{"formula": "Sr2Rh3O8", "sg": "C2/m", "xc": "hybrid DFT (HSE06)", "sizes of the largest moments within atomic spheres (Rh) [μB]": 0.53, "sizes of the largest moments within atomic spheres (O) [μB]": 0.19}
{"formula": "CuAl6(PO4)4(OH)8·4H2O", "sg": "P-1", "xc": "hybrid DFT (HSE06)", "sizes of the largest moments within atomic spheres (Cu) [μB]": 0.75}